Within r2SCAN+rVV10, orthorhombic YNa2Cl5 [Cmcm] is found to have a unit cell volume of 936.0 Å³, a number of atoms in the cell of 32 and a volume per atom of 29.25 Å³.
orthorhombic HCoO2 [Cmc21] was studied in rVV10, where its unit cell volume equals 132.0 Å³, its number of formula units Z equals 4 and its volume per atom equals 8.249 Å³.
trigonal Mn2SrSb2 [P-3m1] was studied in PET-OMat-S (machine-learned potential) (remark: not the ground state; doubtful: it relaxed to a cell whose proportions differ from the given one's by over 8%), where its cell volume equals 144.5 Å³, its number of formula units Z equals 1 and its volume per atom equals 28.90 Å³.
Within PET-OMat-S (machine-learned potential), huntite-type Sc3LaB4O12 is found to have a cell volume V (hexagonal axes) of 684.0 Å³, a number of atoms in the cell of 60 and a volume per atom of 11.40 Å³.
hexagonal NaCs2Sb [P63/mmc] was studied in r2SCAN+rVV10, where its volume of the conventional unit cell (8 atoms) equals 355.2 Å³ and its volume per atom equals 44.40 Å³.
K2Ag2F9 [C2/m] was studied in r²SCAN, where its cell volume (26 atoms) equals 451.9 Å³.
tetragonal Zn4BeSe5 [I-4] was studied in r²SCAN, where its volume of the conventional unit cell equals 429.9 Å³ and its number of formula units Z equals 2.
Within PET-OMat-S (machine-learned potential), AgHg2BSe4 [I-4] is found to have a unit cell volume (16 atoms) of 399.2 Å³.